r2SCAN run on YSbO4 (P-1) finished: cell volume V = 300.7 Å³, number of formula units Z = 4
r2SCAN run on trigonal BaSi2 (P-3m1, no. 164) finished: cell volume V (3 atoms) = 76.56 Å³
rev-vdW-DF2 run on CdGeSb2Se5 (P3m1, no. 156) finished: cell volume V = 227.6 Å³, number of formula units Z = 1, volume per atom = 25.28 Å³
MACE-MPA-0 (machine-learned potential) run on Ba4Al6O12Te (I-43m) finished: cell volume V (46 atoms) = 916.6 Å³